First-principles data

Within DFT (r2SCAN), RbH₃FPO₄ (Pna2₁) is found to have a high-frequency relative permittivity of 2.15, an ε_0 − ε_∞ of 3.73, a refractive index of 1.47, an optical anisotropy Δn of 0.039, a reflectance R (hν < E_g) of 0.036 and an electronic polarizability volume of 8.29 Å³ per formula unit.
VMnF₅ (C2/c) was studied in r2SCAN+U and HSE06, where its high-frequency relative permittivity equals 2.34, its ε_0 − ε_∞ equals 6.21, its refractive index equals 1.53, its optical anisotropy Δn equals 0.081, its reflectance R (hν < E_g) equals 0.044 and its electronic polarizability volume equals 6.86 Å³ per formula unit.
C8H2Mn2O6 (R-3) was studied in r2SCAN+rVV10 and HSE06, where its high-frequency relative permittivity equals 1.94, its ε_0 − ε_∞ equals 0.87, its refractive index equals 1.39, its optical anisotropy Δn equals 0.084, its reflectance R (hν < E_g) equals 0.027 and its electronic polarizability volume equals 26.4 Å³ per formula unit.
IrPtCaO₆ (P3̄1c) was studied in hybrid DFT (HSE06), where its high-frequency relative permittivity equals 7.76, its refractive index equals 2.78, its optical anisotropy Δn equals 1.020, its reflectance R (hν < E_g) equals 0.222 and its electronic polarizability volume equals 19.2 Å³ per formula unit.
SrFeRhO6 (P312) was studied in r2SCAN+U and HSE06, where its high-frequency relative permittivity equals 7.44, its ε_0 − ε_∞ equals 9.04, its refractive index equals 2.73, its optical anisotropy Δn equals 1.147, its reflectance R (hν < E_g) equals 0.215 and its electronic polarizability volume equals 19.2 Å³ per formula unit.
Within hybrid DFT (HSE06), SnSeS (C2/m) is found to have a high-frequency relative permittivity of 7.03, a refractive index of 2.65, an optical anisotropy Δn of 0.592, a reflectance R (hν < E_g) of 0.205 and an electronic polarizability volume of 12.0 Å³ per formula unit.
Within DFT (r2SCAN), MoLa₂Te₃O₁₂ (Pnma) is found to have a high-frequency relative permittivity of 3.86, an ε_0 − ε_∞ of 8.19, a refractive index of 1.97, an optical anisotropy Δn of 0.049, a reflectance R (hν < E_g) of 0.106 and an electronic polarizability volume of 34.3 Å³ per formula unit.
Experiment gives KMnF3 (Pm-3m) an electronic permittivity of 2.07 (infrared reflection) and a refractive index of 1.447 (at 589 nm). Within hybrid DFT (HSE06), orthorhombic potassium manganese fluoride (Pnma) is found to have a high-frequency relative permittivity of 2.16, a refractive index of 1.47, an optical anisotropy Δn of 0.002, a reflectance R (hν < E_g) of 0.036 and an electronic polarizability volume of 4.89 Å³ per formula unit.
CaScO₄B (Pnma) was studied in DFT (r2SCAN), where its high-frequency relative permittivity equals 3.35, its ε_0 − ε_∞ equals 9.77, its refractive index equals 1.83, its optical anisotropy Δn equals 0.020, its reflectance R (hν < E_g) equals 0.086 and its electronic polarizability volume equals 8.47 Å³ per formula unit.
Na3CoO3 (P-1) was studied in r2SCAN+U and HSE06, where its high-frequency relative permittivity equals 3.00, its ε_0 − ε_∞ equals 4.15, its refractive index equals 1.73, its optical anisotropy Δn equals 0.199, its reflectance R (hν < E_g) equals 0.072 and its electronic polarizability volume equals 9.08 Å³ per formula unit.
AuBr (P42/ncm) was studied in r2SCAN and r2SCAN+rVV10, where its high-frequency relative permittivity equals 5.82, its ε_0 − ε_∞ equals 0.95, its refractive index equals 2.41, its optical anisotropy Δn equals 0.348, its reflectance R (hν < E_g) equals 0.171 and its electronic polarizability volume equals 8.01 Å³ per formula unit.
Within r2SCAN and r2SCAN+rVV10, Sr₃As₄ (Fdd2) is found to have a high-frequency relative permittivity of 9.70, an ε_0 − ε_∞ of 5.89, a refractive index of 3.11, an optical anisotropy Δn of 0.517, a reflectance R (hν < E_g) of 0.264 and an electronic polarizability volume of 35.1 Å³ per formula unit.